DFT results

DFT-r2SCAN predicts that BiKO2 (C2/c, No. 15) has a volume of the conventional unit cell (16 atoms) of 305.7 Å³.
DFT-r2SCAN gives InIrTh (P-62m, No. 189) a volume of the conventional unit cell (Z = 3) of 204.4 Å³ and a volume per atom of 22.71 Å³.
r²SCAN+U gives Na4FeO3 (Cc) a volume of the conventional unit cell of 471.4 Å³ and a number of formula units Z of 4.
DFT-r2SCAN predicts that Ca2InMg (P4/mmm, No. 123) has a volume of the conventional unit cell (Z = 1) of 116.5 Å³ and a volume per atom of 29.13 Å³.
DFT-r2SCAN gives AuZn2Al6 (P-62m) a volume of the conventional unit cell (Z = 1) of 147.1 Å³.
DFT-PBEsol predicts that Ba2PdS (P4/mmm) has a volume of the conventional unit cell (Z = 1) of 127.4 Å³ and a volume per atom of 31.86 Å³.
r²SCAN+rVV10 gives LiNbRb2S4 (Fddd, No. 70) a volume of the conventional unit cell of 1823 Å³ and a number of formula units Z of 8.
DFT-PBEsol predicts that Mn3Pt (P-4m2, No. 115) has a volume of the conventional unit cell of 50.34 Å³ and a number of atoms in the cell of 4.
DFT-HSE06 gives LaAlGe (I41md) a volume of the conventional unit cell (12 atoms) of 279.9 Å³ and a volume per atom of 23.32 Å³.
r²SCAN+U predicts that Ca6Mo5O24V (P-1, No. 2) has a volume of the conventional unit cell of 930.2 Å³ and a number of formula units Z of 2.
DFT-PBEsol gives Li2BiSbO6 (R3) a volume of the conventional unit cell (hexagonal axes) of 357.3 Å³ and a number of atoms in the cell of 30.
DFT-r2SCAN predicts that Al4AsGa2P5 (P3m1, No. 156) has a volume of the conventional unit cell (12 atoms) of 250.1 Å³ and a volume per atom of 20.84 Å³.
DFT-r2SCAN predicts that CeMg2Ni8B (R-3m) has a volume of the conventional unit cell (hexagonal axes) of 443.5 Å³ and a number of atoms in the cell of 36.
DFT-r2SCAN predicts that Be7CuOs2Si2 (R3m, No. 160) has a volume of the conventional unit cell (hexagonal axes) of 339.1 Å³, a number of formula units Z of 3 and a volume per atom of 9.420 Å³.
DFT-PBEsol predicts that FH3MgZn (Amm2, No. 38) has a volume of the conventional unit cell of 118.2 Å³ and a number of atoms in the cell of 12.
PET-OMat-S+D3(BJ) (machine-learned potential) predicts that ZnO (zinc oxide) (F-43m, No. 216) has a volume of the conventional unit cell (Z = 4) of 97.00 Å³.
DFT-PBEsol predicts that CuMgO7P2 (C2/c, No. 15) has a volume of the conventional unit cell (44 atoms) of 473.2 Å³.
r²SCAN+U gives NaNiRuO4 (Imma) a volume of the conventional unit cell (28 atoms) of 330.1 Å³.
DFT-HSE06 predicts that FrK2AgAu2Bi2 (C2/m) has a volume of the conventional unit cell of 559.3 Å³, a number of formula units Z of 2 and a volume per atom of 34.95 Å³.
PET-MAD-S 1.6 (machine-learned potential) predicts that C4Ga2Hf3P (R3m, No. 160) has a volume of the conventional unit cell (hexagonal axes, Z = 3) of 384.0 Å³ and a volume per atom of 12.80 Å³.
DFT-r2SCAN predicts that AsCrLiNa (P4/nmm, No. 129) has a volume of the conventional unit cell of 133.4 Å³ and a number of atoms in the cell of 8.
DFT-r2SCAN gives Pd3Pt3Rh2 (Immm, No. 71) a volume of the conventional unit cell (Z = 2) of 237.6 Å³.
DFT-r2SCAN gives AuBi2Pt (R-3m, No. 166) a volume of the conventional unit cell (hexagonal axes, 12 atoms) of 294.2 Å³.
PET-OMAD-S (machine-learned potential) predicts that HfNbMo2C4 (Pmm2) has a volume of the conventional unit cell (Z = 1) of 86.85 Å³.
DFT-r2SCAN predicts that AgAuH6Rb2 (I4/mmm, No. 139) has a volume of the conventional unit cell (Z = 2) of 323.4 Å³.
SevenNet-l3i5 (machine-learned potential) predicts that InSSc2 (P63/mmc, No. 194) has a volume of the conventional unit cell (Z = 2) of 165.3 Å³.
B3LYP predicts that Rb2PtSe2 (Immm) has a volume of the conventional unit cell (10 atoms) of 313.8 Å³.
DFT-r2SCAN predicts that F6OsRb2 (P-3m1, No. 164) has a volume of the conventional unit cell of 147.2 Å³ and a number of formula units Z of 1.
BLYP predicts that PdCrO2 (R-3m) has a volume of the conventional unit cell (hexagonal axes) of 142.6 Å³ and a number of atoms in the cell of 12.
PBE+U predicts that Cr4O15Pb5Zr (Cmm2, No. 35) has a volume of the conventional unit cell of 660.5 Å³ and a number of atoms in the cell of 50.
DFT-r2SCAN predicts that VFe4B8 (Immm) has a volume of the conventional unit cell of 203.3 Å³ and a number of atoms in the cell of 26.
HSE06+D3 gives C5H9NO3S (P1) a volume of the conventional unit cell (Z = 1) of 176.2 Å³.